compound & symmetry & method & remark & result \\
\hline
Ca2VO4 & Cmce & r²SCAN+U & the magnetic order is undecided & largest atomic moment 0.76 μB; magnetisation 0.00 T; lead of parallel spins over the best other order 0.0 meV per magnetic atom \\
rhombohedral PrNiO3 & - & r2SCAN & 4f moments left out & largest atomic moment 0.98 μB; magnetisation 0.21 T; size of the spin polarisation at Fermi level 100 %; lead of parallel spins over the best other order 14 meV per magnetic atom \\
TaMoMn4Al2 & No. 123 & PBEsol & - & largest atomic moment 0.86 μB; magnetisation 0.34 T; size of the spin polarisation at Fermi level 93 %; lead of parallel spins over the best other order 39 meV per magnetic atom \\
YGa & No. 63 & r2SCAN & - & largest atomic moment 0.10 μB; magnetisation 0.06 T; size of the spin polarisation at Fermi level 42 %; lead of parallel spins over the best other order 10 meV per magnetic atom \\
SrSc2IrO6 & No. 7 & r2SCAN & the magnetic order is undecided & largest atomic moment 0.50 μB; magnetisation 0.10 T; size of the spin polarisation at Fermi level 91 %; lead of parallel spins over the best other order 0.0 meV per magnetic atom \\
Sc2Mg3Co3 & No. 11 & r2SCAN & the magnetic order is undecided & largest atomic moment 1.74 μB; magnetisation 0.28 T; size of the spin polarisation at Fermi level 24 %; lead of parallel spins over the best other order 0.0 meV per magnetic atom \\